DFT results

According to r2SCAN, Y2Ru3Ga [R-3m, no. 166] has an absorption of a small sphere in water (400 to 700 nm) of 15 μm²/μm³ and an absorption of a small sphere in water (700 to 1350 nm) of 3.9 μm²/μm³.
At the r2SCAN level, TiRh5In4 [P4/mmm, no. 123] shows an absorption of a small sphere in water (400 to 700 nm) of 15 μm²/μm³ and an absorption of a small sphere in water (700 to 1350 nm) of 5.5 μm²/μm³.
At the r2SCAN level, YMo2Al4 [I4/mmm] shows an absorption of a small sphere in water (400 to 700 nm) of 15 μm²/μm³ and an absorption of a small sphere in water (700 to 1350 nm) of 5.7 μm²/μm³.
According to r2SCAN, Th4PdPt3 [Pmm2] has an absorption of a small sphere in water (400 to 700 nm) of 20 μm²/μm³ and an absorption of a small sphere in water (700 to 1350 nm) of 5.7 μm²/μm³.
According to r2SCAN, Ca6Au5P [Immm] has an absorption of a small sphere in water (400 to 700 nm) of 28 μm²/μm³ and an absorption of a small sphere in water (700 to 1350 nm) of 8.0 μm²/μm³.
According to r2SCAN, La2Pd2Cu [Immm, no. 71] has an absorption of a small sphere in water (400 to 700 nm) of 18 μm²/μm³ and an absorption of a small sphere in water (700 to 1350 nm) of 6.1 μm²/μm³.
According to r2SCAN, TaVRuAl [F-43m, no. 216] has an absorption of a small sphere in water (400 to 700 nm) of 5.7 μm²/μm³ and an absorption of a small sphere in water (700 to 1350 nm) of 0.57 μm²/μm³.
According to r2SCAN, Mg6Ga5Sn [Immm, no. 71] has an absorption of a small sphere in water (400 to 700 nm) of 8.2 μm²/μm³ and an absorption of a small sphere in water (700 to 1350 nm) of 3.0 μm²/μm³.
At the r2SCAN level, RhPt5Cu2 [Pbam, no. 55] shows an absorption of a small sphere in water (400 to 700 nm) of 12 μm²/μm³ and an absorption of a small sphere in water (700 to 1350 nm) of 2.1 μm²/μm³.
At the r2SCAN level, NbGaSb [P4/nmm, no. 129] shows an absorption of a small sphere in water (400 to 700 nm) of 8.4 μm²/μm³ and an absorption of a small sphere in water (700 to 1350 nm) of 6.5 μm²/μm³.
At the r2SCAN level, L21 ErAg2In shows an absorption of a small sphere in water (400 to 700 nm) of 18 μm²/μm³ and an absorption of a small sphere in water (700 to 1350 nm) of 6.0 μm²/μm³.
According to r2SCAN, MgNiAl [Imma] has an absorption of a small sphere in water (400 to 700 nm) of 16 μm²/μm³ and an absorption of a small sphere in water (700 to 1350 nm) of 4.9 μm²/μm³.
According to r2SCAN, Y2Ga2Al3 [C2/m] has an absorption of a small sphere in water (400 to 700 nm) of 12 μm²/μm³ and an absorption of a small sphere in water (700 to 1350 nm) of 4.4 μm²/μm³.
At the r2SCAN level, Zn7Al3 [C2/m, no. 12] shows an absorption of a small sphere in water (400 to 700 nm) of 6.5 μm²/μm³ and an absorption of a small sphere in water (700 to 1350 nm) of 0.33 μm²/μm³.
According to r2SCAN, Sc7Ir2Se2 [Imm2] has an absorption of a small sphere in water (400 to 700 nm) of 16 μm²/μm³ and an absorption of a small sphere in water (700 to 1350 nm) of 6.3 μm²/μm³.
According to r2SCAN, InTiSe2 [R3m, no. 160] has an absorption of a small sphere in water (400 to 700 nm) of 17 μm²/μm³ and an absorption of a small sphere in water (700 to 1350 nm) of 7.3 μm²/μm³.
According to r2SCAN, Ni4SnAs3 [Imm2, no. 44] has an absorption of a small sphere in water (400 to 700 nm) of 20 μm²/μm³ and an absorption of a small sphere in water (700 to 1350 nm) of 4.7 μm²/μm³.
According to r2SCAN, SrCa8Pd6 [R-3, no. 148] has an absorption of a small sphere in water (400 to 700 nm) of 36 μm²/μm³ and an absorption of a small sphere in water (700 to 1350 nm) of 5.8 μm²/μm³.
According to r2SCAN, SrIrPdSn2 [P4/nmm, no. 129] has an absorption of a small sphere in water (400 to 700 nm) of 29 μm²/μm³ and an absorption of a small sphere in water (700 to 1350 nm) of 5.5 μm²/μm³.
At the r2SCAN level, La2Pd4Ge3Bi [P-4m2] shows an absorption of a small sphere in water (400 to 700 nm) of 23 μm²/μm³ and an absorption of a small sphere in water (700 to 1350 nm) of 6.7 μm²/μm³.
At the r2SCAN level, La2RhIr [P21/m, no. 11] shows an absorption of a small sphere in water (400 to 700 nm) of 12 μm²/μm³ and an absorption of a small sphere in water (700 to 1350 nm) of 3.3 μm²/μm³.
At the r2SCAN level, Sc2Pt3 [Fdd2, no. 43] shows an absorption of a small sphere in water (400 to 700 nm) of 12 μm²/μm³ and an absorption of a small sphere in water (700 to 1350 nm) of 4.1 μm²/μm³.
At the r2SCAN+rVV10 level, Rb5PdAuO2 [P4/mmm] shows an absorption of a small sphere in water (400 to 700 nm) of 11 μm²/μm³ and an absorption of a small sphere in water (700 to 1350 nm) of 3.7 μm²/μm³.
At the r2SCAN level, C14 ScFe2 shows an absorption of a small sphere in water (400 to 700 nm) of 15 μm²/μm³ and an absorption of a small sphere in water (700 to 1350 nm) of 4.6 μm²/μm³.
According to r2SCAN, Sc3RuSi3 [C2/m, no. 12] has an absorption of a small sphere in water (400 to 700 nm) of 13 μm²/μm³ and an absorption of a small sphere in water (700 to 1350 nm) of 7.1 μm²/μm³.
At the r2SCAN level, SrPd2AsP [I4/mmm] shows an absorption of a small sphere in water (400 to 700 nm) of 25 μm²/μm³ and an absorption of a small sphere in water (700 to 1350 nm) of 8.1 μm²/μm³.
According to r2SCAN, YRhAl5 [P4/mmm, no. 123] has an absorption of a small sphere in water (400 to 700 nm) of 15 μm²/μm³ and an absorption of a small sphere in water (700 to 1350 nm) of 6.3 μm²/μm³.
According to r2SCAN, TiV2Al [F-43m, no. 216] has an absorption of a small sphere in water (400 to 700 nm) of 12 μm²/μm³ and an absorption of a small sphere in water (700 to 1350 nm) of 3.7 μm²/μm³.
At the r2SCAN level, Sc2Pd2Al [Immm, no. 71] shows an absorption of a small sphere in water (400 to 700 nm) of 22 μm²/μm³ and an absorption of a small sphere in water (700 to 1350 nm) of 6.4 μm²/μm³.
According to r2SCAN, ScZr3N [Pm-3m, no. 221] has an absorption of a small sphere in water (400 to 700 nm) of 14 μm²/μm³ and an absorption of a small sphere in water (700 to 1350 nm) of 6.9 μm²/μm³.
According to r2SCAN, BaRh2Sn [Pmmn] has an absorption of a small sphere in water (400 to 700 nm) of 18 μm²/μm³ and an absorption of a small sphere in water (700 to 1350 nm) of 5.4 μm²/μm³.
According to r2SCAN, Y2Pd3AgGe4 [P-4m2, no. 115] has an absorption of a small sphere in water (400 to 700 nm) of 23 μm²/μm³ and an absorption of a small sphere in water (700 to 1350 nm) of 6.0 μm²/μm³.